{"formula": "TiTaAl4", "sg": "Amm2, #38", "xc": "PBEsol+DMFT", "electronic specific-heat coefficient γ [mJ/(mol K²)]": 6.174}
{"formula": "compound FeSn2", "xc": "r²SCAN", "relative volume of formation [%]": -13.2, "formation enthalpy ΔH_f [kJ/mol]": 17.88, "decomposition energy (compound minus competing phases) [kJ/mol]": 18.0}
{"formula": "CaCd2As2", "sg": "P-3m1, #164", "xc": "PET-OMAD-S (machine-learned potential)", "lowest ω_opt(Γ) (< 0 if imaginary) [1/cm]": 64.95, "coefficient of linear expansion at 300 K averaged over the three principal axes [10⁻⁶/K]": 15.41, "in-plane (⊥ c) coefficient of linear thermal expansion at 300 K [10⁻⁶/K]": 12.13, "linear expansion coefficient α_∥c at 300 K [10⁻⁶/K]": 21.96, "mean Gruneisen parameter ⟨γ⟩ (300 K)": 1.426, "Cp (300 K) [J/(mol K)]": 122.80}
{"formula": "Y3Zr", "sg": "P-6m2", "xc": "r²SCAN", "energy above the ground-state hull [meV/atom]": 78, "cohesive energy of the solid [eV per atom]": 4.44, "Fermi-level density of states [per eV per atom]": 0.77, "Sommerfeld parameter γ from the bare DOS at E_F [mJ/(mol K²)]": 7.24, "theoretical density [g/cc]": 4.86}
{"formula": "Cr4CH3", "sg": "Pm-3m, #221", "case": "double counting: fixed, bands: pbesol, kelvin: 600", "xc": "PBEsol+DMFT at 600 K with a fixed double counting", "minimum of the magnetic-ion character at the VBM and at the CBM (DMFT, 0 if gapless or if the gap is set by a wide band) [%]": 0.00, "electronic heat capacity coefficient by DMFT [mJ/(mol K²)]": 22.4}
{"formula": "Ti2S3", "sg": "C2/m", "xc": "PBEsol+DMFT", "electronic specific-heat coefficient γ [mJ/(mol K²)]": 10.015}
{"formula": "Bi4As2Se3", "sg": "P-3m1, #164", "xc": "r²SCAN+rVV10, quasi-harmonic to first order, at constant pressure, with the electrons' part, if any", "constant-pressure heat capacity C_p at 300 K computed with the r2SCAN functional [J/(mol K)]": 224.1}
{"formula": "Mg3NbRh4", "sg": "I4/mmm, #139", "xc": "r²SCAN", "energy above the ground-state hull [meV/atom]": 0.0, "cohesive energy of the solid [eV per atom]": 4.78, "Fermi-level density of states [per eV per atom]": 0.29, "Sommerfeld parameter γ from the bare DOS at E_F [mJ/(mol K²)]": 5.44, "theoretical density [g/cc]": 8.01}
{"formula": "CrCoTe", "sg": "Cmcm, #63", "case": "at 4 GPa", "xc": "PBEsol+DMFT", "electronic specific-heat coefficient γ [mJ/(mol K²)]": 5.559}
{"formula": "Au3O4", "sg": "P2_1/c, #14", "xc": "r²SCAN", "phonon entropy at 50 K [J/(mol K)]": 22.4, "phonon entropy at 100 K [J/(mol K)]": 59.5, "phonon entropy at 200 K [J/(mol K)]": 123.9, "phonon entropy at 298 K [J/(mol K)]": 175.0, "phonon entropy at 600 K [J/(mol K)]": 283.5, "phonon entropy at 1000 K [J/(mol K)]": 369.6}
{"formula": "Ca3IrAl3Ge2", "sg": "P-62m, #189", "xc": "r²SCAN", "energy above the ground-state hull [meV/atom]": 75, "cohesive energy of the solid [eV per atom]": 4.25, "Fermi-level density of states [per eV per atom]": 0.70, "Sommerfeld parameter γ from the bare DOS at E_F [mJ/(mol K²)]": 14.85, "theoretical density [g/cc]": 4.94, "ΔE_f with SOC [eV per atom]": -0.700}
{"formula": "MgAl6SiSb8", "sg": "P-42m, #111", "xc": "a learned potential, quasi-harmonic to first order, at constant pressure, without any electrons' part, on a structure that the potential relaxed and DFT didn't", "C_p at 300 K (MLIP) [J/(mol K)]": 363}
{"formula": "Ca3Au4Zn2Sn2", "sg": "P-3m1, #164", "xc": "r²SCAN", "energy above the ground-state hull [meV/atom]": 125, "cohesive energy of the solid [eV per atom]": 3.23, "Fermi-level density of states [per eV per atom]": 0.48, "Sommerfeld parameter γ from the bare DOS at E_F [mJ/(mol K²)]": 12.3, "theoretical density [g/cc]": 8.29, "ΔE_f with SOC [eV per atom]": -0.577}
{"formula": "MoAl3", "sg": "Fmmm", "xc": "PBEsol+DMFT", "electronic specific-heat coefficient γ [mJ/(mol K²)]": 8.956}
{"formula": "Sc7Ti", "sg": "P-6m2, #187", "xc": "r²SCAN", "coefficient of linear expansion at 300 K averaged over the three principal axes [10⁻⁶/K]": 7.909, "mean Gruneisen parameter ⟨γ⟩ (300 K)": 0.822, "Cp (300 K) [J/(mol K)]": 199.68, "standard entropy at 298.15 K [J/(mol K)]": 270.32}
{"formula": "Eu2ZnN2", "sg": "I4/mmm, #139", "xc": "r²SCAN", "energy above the ground-state hull [meV/atom]": 0.0, "cohesive energy of the solid [eV per atom]": 4.00, "Fermi-level density of states [per eV per atom]": 0.83, "Sommerfeld parameter γ from the bare DOS at E_F [mJ/(mol K²)]": 9.80, "theoretical density [g/cc]": 7.85}
{"formula": "BaCuMg2Se4", "sg": "Cmcm, #63", "xc": "r²SCAN", "energy above the ground-state hull [meV/atom]": 100, "cohesive energy of the solid [eV per atom]": 3.72, "Fermi-level density of states [per eV per atom]": 0.50, "Sommerfeld parameter γ from the bare DOS at E_F [mJ/(mol K²)]": 9.44, "theoretical density [g/cc]": 4.96}
{"formula": "SrMg3Pt2", "sg": "C2/m, #12", "xc": "r²SCAN", "energy above the ground-state hull [meV/atom]": 37, "cohesive energy of the solid [eV per atom]": 3.78, "Fermi-level density of states [per eV per atom]": 0.38, "Sommerfeld parameter γ from the bare DOS at E_F [mJ/(mol K²)]": 5.34, "theoretical density [g/cc]": 7.04, "ΔE_f with SOC [eV per atom]": -0.701}
{"formula": "CaPd3In5", "sg": "Cmcm, #63", "xc": "r²SCAN", "energy above the ground-state hull [meV/atom]": 169, "cohesive energy of the solid [eV per atom]": 3.39, "Fermi-level density of states [per eV per atom]": 0.35, "Sommerfeld parameter γ from the bare DOS at E_F [mJ/(mol K²)]": 7.38, "theoretical density [g/cc]": 7.48}
{"formula": "potassium stannate trihydrate (K2Sn(OH)6)", "sg": "R-3, #148", "xc": "r²SCAN", "phonon entropy at 50 K [J/(mol K)]": 21, "phonon entropy at 100 K [J/(mol K)]": 72, "phonon entropy at 200 K [J/(mol K)]": 168, "phonon entropy at 298 K [J/(mol K)]": 246, "phonon entropy at 600 K [J/(mol K)]": 424, "phonon entropy at 1000 K [J/(mol K)]": 578}
{"formula": "Ti2Mn2VNiAl2", "sg": "P-4m2, #115", "xc": "PBEsol+DMFT", "electronic specific-heat coefficient γ [mJ/(mol K²)]": 74.792}
{"formula": "SrAu2Sn2", "sg": "C2/m, #12", "xc": "r²SCAN", "energy above the ground-state hull [meV/atom]": 28, "cohesive energy of the solid [eV per atom]": 3.59, "Fermi-level density of states [per eV per atom]": 0.38, "Sommerfeld parameter γ from the bare DOS at E_F [mJ/(mol K²)]": 4.55, "theoretical density [g/cc]": 9.35, "ΔE_f with SOC [eV per atom]": -0.563}
{"formula": "Zn7Rh", "sg": "Fm-3m, #225", "xc": "PBEsol+DMFT", "electronic specific-heat coefficient γ [mJ/(mol K²)]": 6.080}
{"formula": "ReOs", "sg": "Pmma, #51", "xc": "PET-OMAD-S (machine-learned potential)", "coefficient of linear expansion at 300 K averaged over the three principal axes [10⁻⁶/K]": 4.941, "mean Gruneisen parameter ⟨γ⟩ (300 K)": 1.922, "Cp (300 K) [J/(mol K)]": 48.06, "standard entropy at 298.15 K [J/(mol K)]": 68.22}
{"formula": "HfNi7", "sg": "P-6m2, #187", "xc": "PBEsol+DMFT", "electronic specific-heat coefficient γ [mJ/(mol K²)]": 65.224}
{"formula": "SmFe2Ga8", "sg": "Pbam, #55", "xc": "r²SCAN", "energy above the ground-state hull [meV/atom]": 24, "Fermi-level density of states [per eV per atom]": 0.23, "Sommerfeld parameter γ from the bare DOS at E_F [mJ/(mol K²)]": 5.9, "theoretical density [g/cc]": 7.63, "total magnetic moment μ_tot excluding 4f electrons [μB per formula unit]": 0.00}
{"formula": "Mo3N2", "sg": "R-3c, #167", "xc": "r²SCAN", "energy above the ground-state hull [meV/atom]": 93, "cohesive energy of the solid [eV per atom]": 5.64, "Fermi-level density of states [per eV per atom]": 0.61, "Sommerfeld parameter γ from the bare DOS at E_F [mJ/(mol K²)]": 7.20, "theoretical density [g/cc]": 9.26}
{"formula": "amorphous silver-silicon-antimony-tellurium (5 at.% Ag, 23 at.% Si, 21 at.% Sb and 51 at.% Te)", "xc": "r²SCAN+rVV10", "remark": "a learned potential made the glass", "phonon entropy at 300 K [k_B per atom]": 5.26, "ZPE [meV/atom]": 26.2}
{"formula": "Pt7AuBi2Sb2", "sg": "I4/mmm", "xc": "r²SCAN", "energy above the ground-state hull [meV/atom]": 48, "cohesive energy of the solid [eV per atom]": 4.62, "Fermi-level density of states [per eV per atom]": 0.54, "Sommerfeld parameter γ from the bare DOS at E_F [mJ/(mol K²)]": 15.1, "theoretical density [g/cc]": 14.59, "ΔE_f with SOC [eV per atom]": -0.168}
{"formula": "Ca12Zn6Al", "sg": "Im-3, #204", "xc": "r²SCAN", "energy above the ground-state hull [meV/atom]": 24, "cohesive energy of the solid [eV per atom]": 2.14, "Fermi-level density of states [per eV per atom]": 0.47, "Sommerfeld parameter γ from the bare DOS at E_F [mJ/(mol K²)]": 20.9, "theoretical density [g/cc]": 2.63}
{"formula": "Ba2Pt7Zn12", "sg": "P-6, #174", "xc": "r²SCAN", "energy above the ground-state hull [meV/atom]": 34, "cohesive energy of the solid [eV per atom]": 3.50, "Fermi-level density of states [per eV per atom]": 0.33, "Sommerfeld parameter γ from the bare DOS at E_F [mJ/(mol K²)]": 16.4, "theoretical density [g/cc]": 10.94, "ΔE_f with SOC [eV per atom]": -0.541}
{"formula": "La6Bi5Se", "sg": "C2/m, #12", "xc": "r²SCAN+rVV10", "energy above the ground-state hull [meV/atom]": 5, "cohesive energy of the solid [eV per atom]": 4.86, "Fermi-level density of states [per eV per atom]": 0.24, "Sommerfeld parameter γ from the bare DOS at E_F [mJ/(mol K²)]": 6.8, "theoretical density [g/cc]": 7.74, "ΔE_f with SOC [eV per atom]": -1.450}